Within DFT-PBEsol, MnCo2Pd3Ni6 in Pm (remark: another spin order may be lower) is found to have a total magnetic moment of 12.16 μB per formula unit.
Mo2VSe5Te in Cm was studied in rVV10 (remark: another spin order may be lower), where its magnetic moment equals 0.66 μB/formula unit.
CaB2O4 in Pbcn was studied in r2SCAN0, where its magnetic moment per formula unit equals 0.00 μB.
LaYMo2O8 in I-4 was studied in r2SCAN+U, where its magnetic moment per formula unit equals 0.00 μB.
Within rSCAN, Ba3RuMn2O9 in R3m (remark: other calculations of this phase find no net moment) is found to have a total magnetic moment per formula unit of 2.00 μB.
Within AM05, WMoCo6 in P-6m2 (remark: other calculations of this phase find no net moment) is found to have a magnetic moment per formula unit of 1.45 μB.
Re2B in P6_3/mmc was studied in optB86b-vdW, where its total spin moment equals 0.00 μB/formula unit.
ZrGeTe4 in Cmc2_1 was studied in r2SCAN+D4, where its net magnetic moment per f.u. equals 0.00 Bohr magnetons.
GdYPt2Ga4 in Amm2 was studied in DFT-r2SCAN, where its net moment equals 0.00 μB/formula unit.
Within DFT-r2SCAN, PbMgB2O5 in P-1 is found to have a total spin moment of 0.00 μB per formula unit.
Within DFT-r2SCAN, Sc6RuGa2 in P-62m is found to have a magnetic moment of 0.48 μB per formula unit.
Within DFT-r2SCAN, PtAl5 in I4/mcm is found to have a net magnetic moment of 0.00 μB per formula unit.